Calculated properties

Crystal  Space group  Case  Method  E(ε) − E(0) [meV atom⁻¹]  Average of the two in-plane principal stresses (tension taken as positive) [GPa]
SnPb2S2Se  I4/mmm, #139  under biaxial strain of +1.5% in the (001) plane, other dimensions fixed  DFT-LDA  5.493  2.297